First-principles data

Within r2SCAN+U, RaGdFe2O5 [P4/mmm] is found to have an energy above hull (E$_{hull}$) of 24 meV/atom, a density of 7.99 g/cc and a formation enthalpy with spin-orbit coupling of -2.513 eV atom⁻¹.
ordered Ba$_{0.5}$Sr$_{0.5}$Si$_2$ [Pnma] (evaluated at temperature T = 300 K) was studied in DFT (r2SCAN), where its cubic anharmonic force as a percentage of the harmonic force at classical thermal displacements equals 20, its 4ph percentage of the scattering rate of heat-carrying modes equals 9 and its off-diagonal contribution to lattice thermal conductivity in percent equals 13.
LaY$_2$Rh$_2$ [Cmcm] was studied in DFT (r2SCAN), where its reflectance (λ = 450 nm) equals 50 %, its reflectance (λ = 550 nm) equals 49 %, its reflectance (λ = 633 nm) equals 51 % and its reflectance (λ = 650 nm) equals 52 %.
Within r2SCAN+U, Ca$_3$Cr$_2$Si$_4$O$_{14}$ [C2/c] is found to have a Cr 3d PDOS per atom integrated over occupied states of 4.1, an occupied Cr 3d band center relative to the valence band maximum of -2.47 eV, a Si 3p PDOS per atom integrated over occupied states of 0.9, an occupied Si 3p band center relative to the valence band maximum of -6.44 eV, an O 2p PDOS per atom integrated over occupied states of 5.2 and an occupied O 2p band center relative to the valence band maximum of -4.47 eV.
The Mg$_{Ga}$ defect in LiGaSi$_2$O$_6$ clinopyroxene [C2/c] (optimal growth conditions for forming the defect) was studied in r2SCAN with HSE06 band edges (remark: further charges may be stable; The perfect crystal gains by a distortion that a defect or a carrier set off in another calculation, so it is probably unstable at 0 K, and these numbers are for the undistorted form), where its charge-state 0 formation energy (E$_F$ at the VB maximum) equals 1.10 eV and its charge-state -1 formation energy (E$_F$ at the VB maximum) equals 3.01 eV.
ZnCoP$_2$O$_7$ [C2] was studied in r2SCAN+U, where its energy above hull (E$_{hull}$) equals 12 meV/atom and its density equals 4.17 g/cc.
Sr$_4$NiGa$_3$ [Pmm2] was studied in DFT (r2SCAN), where its average partial charge on strontium by Bader partitioning equals 1.26 e, its average partial charge on nickel by Bader partitioning equals -1.27 e and its average partial charge on gallium by Bader partitioning equals -1.26 e.
Mg$_3$Ga$_2$Se$_6$ [R3] was studied in r2SCAN+rVV10, where its volume per atom equals 26.1 Å3/atom.
the NaI(110)/CaP(10$\bar{1}$0) heterointerface was studied in r2SCAN+rVV10 with HSE06 band edges, where its VBM of NaI relative to CaP equals -3.25 eV and its CBM of NaI relative to CaP equals 0.194 eV.
Within GW (G0W0@HSE06), BaHfAs2O8 [C2/m] is found to have a calculated direct band gap of 7.363 eV.
Within DFT (r2SCAN), Ba$_2$AlNbO$_6$ [Fm$\bar{3}$m] is found to have an ε$_s$ of 28.0.
Within r2SCAN+rVV10, HfTeS [Aem2] is found to have a ΔE$_f$ of -1.36 eV atom⁻¹.